Compound & Space group & Functional & Remark & Magnetic moment [μB per formula unit] \\
\hline
tetragonal Co5CuP & P4/mmm & PBEsol+SOC & another spin order may be lower & 6.10 \\
alpha-C2SH (Ca2SiO3(OH)2) & - & DFT (r2SCAN) & - & 0.00 \\
tetragonal CaNi2Al2 & I4/mmm & DFT (r2SCAN) & - & 0.00 \\
trigonal RbK2LuV2O8 & P-3m1 & DFT (r2SCAN) & - & 0.00 \\
rhombohedral UNH & R-3m & DFT (r2SCAN) & - & 2.00 \\
orthorhombic ZnNi2V2O8 & Cmce & r2SCAN+rVV10 & another spin order may be lower & 4.00 \\
orthorhombic Fe14AlSn & Cmmm & DFT-PBEsol & another spin order may be lower & 29.71 \\
rhombohedral β-copper(I) thiocyanate & - & r2SCANh & - & 0.00 \\
monoclinic Mg2Zr & C2/m & DFT (r2SCAN) & - & 0.00 \\
orthorhombic RbPr2CuSe4 & Cmcm & DFT-PBE & 4f moments left out & 0.00 \\
hexagonal MnPtAl & P63/mmc & DFT (r2SCAN) & - & 4.01 \\
hexagonal YGaO3 & P63cm & hybrid DFT (HSE06) & - & 0.00 \\